First-principles data

Ta4Nb3Ni6 [R-3m]
functional: r2SCAN
color coordinate L*: 80
a* value: 2
CIE 1976 b* coordinate: -1
C*: 2

Zr₂FeCu [P4/mmm, #123]
functional: r2SCAN
color coordinate L*: 75
a* value: -2
CIE 1976 b* coordinate: 2
C*: 3

Cu₅AgZn₆ [Cmmm, #65]
functional: r2SCAN
color coordinate L*: 82
a* value: 11
CIE 1976 b* coordinate: 5
C*: 12

Sr₂Pt₄GeAs₃ [P4̄m2, #115]
functional: r2SCAN
color coordinate L*: 75
a* value: 2
CIE 1976 b* coordinate: 9
C*: 9

Y₈Si₃PS₄ [R3̄m, #166]
functional: r2SCAN
color coordinate L*: 65
a* value: 2
CIE 1976 b* coordinate: 4
C*: 5

ZrTi4 [I4/m]
functional: r2SCAN
color coordinate L*: 79
a* value: 1
CIE 1976 b* coordinate: 2
C*: 3

V₂RhIr₅ [Amm2, #38]
functional: r2SCAN
color coordinate L*: 85
a* value: 0.00
CIE 1976 b* coordinate: -3
C*: 3

BaIr₃Si₂ [P6/mmm, #191]
functional: r2SCAN
color coordinate L*: 81
a* value: -2
CIE 1976 b* coordinate: 6
C*: 6

SrCaAgSn [F-43m]
functional: r2SCAN
color coordinate L*: 75
a* value: 8
CIE 1976 b* coordinate: -6
C*: 10

Hf2NbSi2 [P4/mbm]
functional: r2SCAN
color coordinate L*: 74
a* value: 1
CIE 1976 b* coordinate: 2
C*: 2

Mg8Pt2Ag [C2/m]
functional: r2SCAN
color coordinate L*: 91
a* value: 1
CIE 1976 b* coordinate: 0.00
C*: 1

HoPdAs [Pnma]
functional: r2SCAN
color coordinate L*: 74
a* value: -1
CIE 1976 b* coordinate: 3
C*: 3

Hf2ZrN [Pnna]
functional: r2SCAN
color coordinate L*: 76
a* value: 1
CIE 1976 b* coordinate: 1
C*: 2

ScHfTi [Cmcm]
functional: r2SCAN
color coordinate L*: 80
a* value: 0.00
CIE 1976 b* coordinate: 3
C*: 3

LaNi₆Al₆ [Immm, #71]
functional: r2SCAN
color coordinate L*: 77
a* value: 4
CIE 1976 b* coordinate: 4
C*: 6

CoNiGa₂ [Cmcm, #63]
functional: r2SCAN
color coordinate L*: 71
a* value: -2
CIE 1976 b* coordinate: -1
C*: 2

Ca3YIn2 [Pmc21]
functional: r2SCAN
color coordinate L*: 79
a* value: -1
CIE 1976 b* coordinate: 5
C*: 5

Zr4GeC3 [P63/mmc]
functional: r2SCAN
color coordinate L*: 75
a* value: 1
CIE 1976 b* coordinate: 2
C*: 3

Ti4CuAuN2 [P-6m2]
functional: r2SCAN
color coordinate L*: 77
a* value: -1
CIE 1976 b* coordinate: 1
C*: 2

Hf6CoP2 [P-62m]
functional: r2SCAN
color coordinate L*: 77
a* value: 4
CIE 1976 b* coordinate: 2
C*: 4

CaRh2Ga2 [P4/mbm]
functional: r2SCAN
color coordinate L*: 77
a* value: -2
CIE 1976 b* coordinate: 10
C*: 10

Y₂Ni₄PdAs₃ [P4̄m2, #115]
functional: r2SCAN
color coordinate L*: 75
a* value: 1
CIE 1976 b* coordinate: 3
C*: 4

ordered In₁.₅Ga₀.₅Sn [Cmmm, #65]
functional: r2SCAN
color coordinate L*: 93
a* value: 0.00
CIE 1976 b* coordinate: 0.00
C*: 0.00

YNi3Al2 [P6/mmm]
functional: r2SCAN
color coordinate L*: 82
a* value: 1
CIE 1976 b* coordinate: 15
C*: 15